Calculated properties

According to r²SCAN+U+rVV10, Bi2 F8 Ni1 (C2/m) has an electron affinity (EA) of a single layer of 4.02 eV, a geometric thickness of one layer (without vdW radii) of 2.79 Å, a layer-to-layer distance in the crystal of 4.00 Å and a minimum interatomic separation between neighbouring layers of 2.58 Å.